Compound  Symmetry  Case  Method  Work function φ [eV]
AgCu$_2$Al  Pmmn, orthorhombic  (100) slab, 6.4-Å-thick slab  DFT (r2SCAN)  4.75